Formula	Symmetry	System	Method	Remark	Result
Ca4Ag2N	I41/amd	-	r²SCAN	-	Vzz(Ag) 2.65 ×10²¹ V/m²; electric field gradient asymmetry η at the silver nucleus 0.70; Vzz(N) -0.04 ×10²¹ V/m²; electric field gradient asymmetry η at the nitrogen nucleus 0.00; N quadrupolar coupling magnitude 0.021 MHz; highest pure quadrupole resonance frequency of nitrogen 0.016 MHz
CsSc10Hf4S24	P2/m	-	r2SCAN+rVV10	-	Wulff-averaged surface energy 0.25 J m-2; area fraction of the dominant facet family in the Wulff shape 73 %; degree of flatness of the equilibrium particle shape 5.01; crystal elongation from the Wulff construction 1.03; sphericity of the equilibrium crystal shape 0.59; formation energy of a 5 nm nanoparticle -1.929 eV atom⁻¹
cubic BaZrO3(100)/rutile RuO2(100)	-	-	r2SCAN+rVV10	it rests on a soft mode; this method missed its lab check	total (electronic + ionic) out-of-plane dielectric constant of the film 49.0
MnCoNiMg	F-43m	-	HSE	doubtful	frequency of the lowest Γ-point optical mode (negative values denote imaginary frequencies) 163.2 cm^-1
C2H4NaO6P	P2/c	-	r2SCAN+rVV10	-	oxygen 2p occupation number per atom 4.8; O 2p-band center vs. VBM (occupied states) -2.78 eV
In2AlAs3	Pm	Sn substituting for Al (site 1 of 2), 1 in 4	PET-OMat-S (machine-learned potential)	-	substitution energy E_sub 0.92 eV
Ag2ScInO4	P-3m1	silver antisite on the indium site (Ag_In), in equilibrium with the phases into which the crystal would decompose	r2SCAN with HSE06 band edges	further charges may be stable	ΔEf(q = -1) with the Fermi energy at the VBM 2.62 eV; ΔEf(q = -2) with the Fermi energy at the VBM 4.95 eV
Y2ScN3	P-3m1	magnesium dopant on an yttrium site (Mg_Y), in the growth that favours it most	r2SCAN with HSE06 band edges	-	ΔEf(q = 0) with the Fermi energy at the VBM 1.72 eV; ΔEf(q = -1) with the Fermi energy at the VBM 1.72 eV